Task: estimate the r²SCAN with HSE06 band edges result for Li on Ca's site in Ca2BiO2(AsO4) (Cmc21) (in the growth that favours it most) (remark: further charges may be stable).
Answer: formation energy with the Fermi level at midgap 0.27 eV

Q: What does r²SCAN with HSE06 band edges give for In on Ag's site in Ag2ScInO4 (P-3m1) (in equilibrium with the phases into which the crystal would decompose) (remark: further charges may be stable)?
A: The formation energy with the Fermi level at midgap is 3.00 eV.

Q: What does r²SCAN+rVV10 with HSE06 band edges give for a Te vacancy defect (Vac$_{\mathrm{Te}}$) in Ag$_{2}$HgSnTeSe$_{3}$ (Cm) (in the growth environment that most promotes this defect) (remark: further charges may be stable)?
A: The formation energy with the Fermi level at midgap is 1.31 eV.

Q: What does r²SCAN+rVV10 with HSE06 band edges give for a Hg-on-Cd antisite (Hg$_{\mathrm{Cd}}$) in MgHgCd$_{2}$Se$_{4}$ (I$\bar{4}$2m) (in the growth environment that most promotes this defect)?
A: The formation energy with the Fermi level at midgap is 0.08 eV.

Task: estimate the r²SCAN+rVV10 with HSE06 band edges result for a N dopant on a Se site (N$_{\mathrm{Se}}$) in Zn$_{2}$TeSe (P3m1) (in the growth environment that most promotes this defect).
Answer: formation energy with the Fermi level at midgap 1.66 eV

Q: What does r²SCAN+rVV10 with HSE06 band edges give for a Ga vacancy defect (Vac$_{\mathrm{Ga}}$) in CsGaSe$_{3}$ (P2$_{1}$/c) (in the growth environment that most promotes this defect) (remark: further charges may be stable)?
A: The formation energy with the Fermi level at midgap is 0.76 eV.

Q: What does r²SCAN with HSE06 band edges give for a F dopant on an O site (F$_{\mathrm{O}}$) in BaAl$_{4}$O$_{7}$ (Pmn2$_{1}$) (Wyckoff position 4b at (0.13, 0.73, 0.83), most favourable chemical potential limit for the defect)?
A: The formation energy with the Fermi level at midgap is -0.61 eV.

Task: estimate the r²SCAN+rVV10 with HSE06 band edges result for Hg vacancy in MgHgTe2 (I-42d) (in the growth that favours it most) (remark: further charges may be stable).
Answer: formation energy with the Fermi level at midgap 1.31 eV

Task: estimate the r²SCAN+rVV10 with HSE06 band edges result for a P dopant on a Se site (P$_{\mathrm{Se}}$) in δ-GaSe (P6$_{3}$mc) (growth environment in which the defect forms most readily, lattice site 2b (1/3, 2/3, 0.61)).
Answer: formation energy with the Fermi level at midgap 0.62 eV

Task: estimate the r²SCAN with HSE06 band edges result for a Cl dopant on an O site (Cl$_{\mathrm{O}}$) in BiO$_{2}$ (C2/c) (8f position, fractional coordinates 0.18, 0.44, 0.66, with the compound's decomposition products as reservoirs) (remark: further charges may be stable).
Answer: formation energy with the Fermi level at midgap 1.77 eV

Task: estimate the r²SCAN with HSE06 band edges result for Mg on Cu's site in delafossite CuAlO2 (R-3m) (in the growth that favours it most).
Answer: formation energy with the Fermi level at midgap 3.04 eV

Q: What does r²SCAN+rVV10 with HSE06 band edges give for a N dopant on a S site (N$_{\mathrm{S}}$) in tungstenite (WS$_{2}$) (P6$_{3}$/mmc) (in the growth environment that most promotes this defect)?
A: The formation energy with the Fermi level at midgap is 0.86 eV.

Task: estimate the r²SCAN with HSE06 band edges result for a N dopant on an O site (N$_{\mathrm{O}}$) in m-LaVO$_{4}$ (4e position (0.34, 0.61, 0.02), grown under conditions most conducive to this defect) (remark: further charges may be stable).
Answer: formation energy with the Fermi level at midgap 2.31 eV

Task: estimate the r²SCAN with HSE06 band edges result for an Al dopant on a Zr site (Al$_{\mathrm{Zr}}$) in scheelite ZrGeO$_{4}$ (in the growth environment that most promotes this defect) (remark: further charges may be stable).
Answer: formation energy with the Fermi level at midgap 1.80 eV

Task: estimate the r²SCAN+rVV10 with HSE06 band edges result for a Se-on-W antisite (Se$_{\mathrm{W}}$) in 2H-WSe$_{2}$ (in the growth environment that most promotes this defect).
Answer: formation energy with the Fermi level at midgap 3.06 eV

Q: What does r²SCAN with HSE06 band edges give for a Sc dopant on a Mg site (Sc$_{\mathrm{Mg}}$) in Mg$_{2}$(SeO$_{3}$)F$_{2}$ (Pnma) (in the growth environment that most promotes this defect) (remark: further charges may be stable)?
A: The formation energy with the Fermi level at midgap is 1.34 eV.

Task: estimate the r²SCAN with HSE06 band edges result for a Sm dopant on a Ca site (Sm$_{\mathrm{Ca}}$) in Ca$_{2}$TiO$_{4}$ (Pnma) (Wyckoff position 4c at (0.22, 0.25, 0.49), growth conditions giving the defect its lowest formation energy) (remark: further charges may be stable).
Answer: formation energy with the Fermi level at midgap -0.96 eV

Q: What does r²SCAN with HSE06 band edges give for a Ba dopant on a Cs site (Ba$_{\mathrm{Cs}}$) in CsK$_{2}$Ho(PO$_{4}$)$_{2}$ (P$\bar{3}$m1) (in the growth environment that most promotes this defect)?
A: The formation energy with the Fermi level at midgap is 0.47 eV.

Task: estimate the r²SCAN with HSE06 band edges result for an Ag vacancy defect (Vac$_{\mathrm{Ag}}$) in Ag$_{2}$InAlO$_{4}$ (P$\bar{3}$m1) (in equilibrium with the host's decomposition products) (remark: further charges may be stable).
Answer: formation energy with the Fermi level at midgap 1.42 eV

Task: estimate the r²SCAN with HSE06 band edges result for a Cr dopant on a Li site (Cr$_{\mathrm{Li}}$) in Rb$_{2}$Li$_{14}$Pb$_{3}$O$_{14}$ (Immm) (crystallographic site 8l, frac. coords. 0 0.35 0.27, growth regime where the defect forms most easily) (remark: further charges may be stable).
Answer: formation energy with the Fermi level at midgap 3.13 eV

Q: What does r²SCAN with HSE06 band edges give for a Mg dopant on a Cu site (Mg$_{\mathrm{Cu}}$) in Cu$_{3}$PS$_{4}$ (Pmn2$_{1}$) (Wyckoff site 2a, (x, y, z) = (0, 0.15, 0), atomic chemical potentials minimizing the defect formation energy)?
A: The formation energy with the Fermi level at midgap is 1.25 eV.

Task: estimate the r²SCAN with HSE06 band edges result for a F dopant on an O site (F$_{\mathrm{O}}$) in triclinic Mg$_{2}$B$_{2}$O$_{5}$ (Wyckoff position 2i (0.27, 0.72, 0.51), at the chemical potential limit that most favours the defect).
Answer: formation energy with the Fermi level at midgap 1.03 eV

Q: What does r²SCAN with HSE06 band edges give for a Rh dopant on a Si site (Rh$_{\mathrm{Si}}$) in α-Si$_{3}$N$_{4}$ (Wyckoff position 6c at (0.08, 0.51, 0), growth conditions giving the defect its lowest formation energy)?
A: The formation energy with the Fermi level at midgap is 5.51 eV.

Task: estimate the r²SCAN+rVV10 with HSE06 band edges result for a C dopant on an As site (C$_{\mathrm{As}}$) in CdIn$_{4}$As$_{4}$Se (R3m) (Wyckoff site 3a, (x, y, z) = (0, 0, 0.25), atomic chemical potentials minimizing the defect formation energy).
Answer: formation energy with the Fermi level at midgap 2.35 eV